Simulation summary

## Mn(OH)Br [C2/m]
r2SCAN+U+rVV10 results
electron occupation of the 3d subshell per manganese atom: 5.2
barycentre of the filled part of the Mn 3d band referenced to the valence band edge E_v: -2.61 eV
electron occupation of the 2p subshell per oxygen atom: 5.2
barycentre of the filled part of the O 2p band referenced to the valence band edge E_v: -4.19 eV
electron occupation of the 1s subshell per hydrogen atom: 0.3
barycentre of the filled part of the H 1s band referenced to the valence band edge E_v: -6.73 eV

## AgSbTe [C2/c]
B3PW91 results
theoretical energy gap: 1.09 eV

## Nd₇B₈C₈TeSeS₃ [P1]
r2SCAN+rVV10 results
remark: 4f moments left out
magnetization M: 0.00 μ_B/atom

## uranium antimonide (USb₂) [P4/nmm]
r2SCAN+rVV10 results
NN Sb–Sb separation: 3.05 Å
distance between the nearest uranium and antimony atoms: 3.13 Å

## SrAg₂GeSe₄ [I222]
r2SCAN + SOC results
remark: The undoped crystal's own electrons and holes change the coefficient by 10 μV/K or more up to 10¹⁹ per cm³ at 600 K and up to 10¹⁹ at 900 K, and the second set's often at heavier doping and lower temperature too. Those values hang on the gap, and on giving electrons and holes the same relaxation time. r2SCAN usually makes a gap too narrow. HSE06 gives these bands a gap of 0.73 eV
Seebeck coefficient along c at zero doping and T = 300 K: -218 μV/K
Seebeck coefficient along c at zero doping and T = 600 K: -151 μV/K
Seebeck coefficient along c at zero doping and T = 900 K: -122 μV/K

## yttrium gallium oxide (YGaO₃) [P6₃/mmc], p-type conduction
HSE06 + SOC results
300 K Seebeck coefficient when doped to 1e+18 carriers per cubic centimeter: 584 μV/K
300 K Seebeck coefficient when doped to 1e+19 carriers per cubic centimeter: 387 μV/K
300 K Seebeck coefficient when doped to 1e+20 carriers per cubic centimeter: 202 μV/K
300 K Seebeck coefficient when doped to 1e+21 carriers per cubic centimeter: 82 μV/K

## Co₃NiCu₃ intermetallic [I4mm]
PET-OMat-S (machine-learned potential) results
formation enthalpy: 0.07 eV atom⁻¹

## TiCoRhGa [F-43m]
r2SCAN results
free-carrier plasma energy without interband screening: 3.03 eV
first (lowest) plasmon energy: 15.68 eV
solar absorptance of an opaque sample: 50 %
daylight transmission at 10 nm thickness: 19 %
avg. Im ε_inter for λ from 800 to 2500 nm: 20